Task: estimate the r2SCAN result for In$_4$GaAs$_5$ (I$\bar{4}$).
Answer: cell volume V 544.8 Å³ and number of formula units Z 2

Q: What does PBEsol give for K$_2$BiO$_3$F (I4mm)?
A: The cell volume V (Z = 2) is 234.6 Å³.

Q: What does PET-OMat-S (machine-learned potential) give for Ag$_3$PS$_4$ (silver thiophosphate) (I$\bar{4}$2m)?
A: The cell volume V (Z = 2) is 354.3 Å³.

Task: estimate the r²SCAN+D4 result for (SF$_2$)(SO$_2$F$_2$) (Cmm2).
Answer: cell volume V 255.0 Å³ and number of formula units Z 2